First-principles data

With PBE+D3(BJ), we obtain for Re2SSe3 (space group P3m1, no. 156) a cell volume V of 110.6 Å³, a number of atoms in the cell of 6 and a volume per atom of 18.43 Å³. Calculations on WTiSiGe3 (space group C2, no. 5) with r2SCAN meta-GGA yield a unit cell volume (Z = 2) of 180.8 Å³. With r2SCAN meta-GGA, we obtain for Hf11TiO12N8 (space group Pmm2, no. 25) a volume of the unit cell of 440.0 Å³ and a number of formula units Z of 1. Calculations on AlB2N3 (space group P63mc, no. 186) with PET-OMAD-S (machine-learned potential) yield a cell volume of 88.79 Å³ and a number of atoms in the cell of 12.